DFT results

| Formula | Space group | Theory | Unit cell volume (Z = 2) [Å³] | Volume per atom [Å³] |
|---|---|---|---|---|
| Nb3Pd2 intermetallic | No. 139 | GGA-PBEsol | 161.5 | 16.15 |